First-principles data

At the r2SCAN+rVV10 level, GeSeS (Pmm2, no. 25) shows a bulk modulus B of 30 GPa. At the r2SCAN+rVV10 level, AgBiBr4 (P2/c, no. 13) shows a bulk modulus B of 33 GPa. At the r²SCAN level, NdCuGe2 (Cmcm, no. 63) shows a bulk modulus B of 94 GPa. At the GGA-PBEsol level, perovskite KMgF3 (Pm-3m) shows a bulk modulus B of 72 GPa. In experiments on it, the bulk modulus is 75.6 GPa (perovskite, single crystal, 298 K, adiabatic, ultrasonic pulse). At the r2SCAN+rVV10 level, C20H22Br2N2O2 (P-1, no. 2) shows a bulk modulus B of 15 GPa. According to r²SCAN, Sc17Ti4Ta4C21 (P-1, no. 2) has a bulk modulus B of 158 GPa. At the GGA-PBEsol level, Mg2Y3Sn (P-3m1, no. 164) (at the lattice parameters of Mg2Y3Al) shows a bulk modulus B of 60 GPa. At the r²SCAN level, Hf2In5 (P4/mbm, no. 127) shows a bulk modulus B of 82 GPa. According to r²SCAN, Ca3YRhO6 (R-3c, no. 167) has a bulk modulus B of 127 GPa. At the r²SCAN level, Lu3Fe7Co2 (R-3m, no. 166) shows a bulk modulus B of 124 GPa. According to r²SCAN, MgMn3Ni4Sb4 (P-43m, no. 215) has a bulk modulus B of 105 GPa. At the r²SCAN level, Ca3Mg4 (I4/mmm, no. 139) shows a bulk modulus B of 27 GPa.